DFT results

crystal & space group & theory & result \\
\hline
NiMo3Te3 & C2/m & vdW-DF-cx & net magnetic moment per formula unit 0.00 μB \\
CsZnCrTe3 & P21/m & r2SCAN+rVV10 & net magnetic moment 3.0 μB/formula unit \\
potassium manganese oxide KMnO₂ & I4̄2d, No. 122 & PBE & magnetic moment per formula unit 0.00 μB \\
lutetium aluminum boride Lu₂Al₄₇B₉₈ & P6/m, No. 175 & r2SCAN & magnetic moment 0.00 μB/formula unit \\